Computed values

With r2SCAN meta-GGA, we obtain for MnGaB (#65) a ρ_calc of 6.43 g cm⁻³, a ΔE vs. competing phases of 86 meV per atom and a density of states at the Fermi level of 0.27 per eV per atom.
With r2SCAN meta-GGA, we obtain for YPd2Si (#62) a reflectance (λ = 450 nm) of 45 %, a reflectance (λ = 550 nm) of 53 %, a reflectance (λ = 633 nm) of 54 % and a reflectance (λ = 650 nm) of 54 %.
Calculations on SrZn2Al3 (#191) with r2SCAN meta-GGA yield a closest Zn–Al contact distance of 2.67 angstrom and a closest Sr–Zn contact distance of 3.28 angstrom.
Calculations on Ba2Rh2Zn (#166) with r2SCAN+SOC yield an electronic DOS in a window of about ±0.2 eV centered on the Fermi energy of 0.670 states/eV per atom.